With r2SCAN+rVV10 with HSE06 band edges, we obtain for the Fe (110)–single-layer BiOBr interface (remark: this method failed a lab check: a barrier's change between two contacts, against spectra) a hole barrier of 3.64 eV.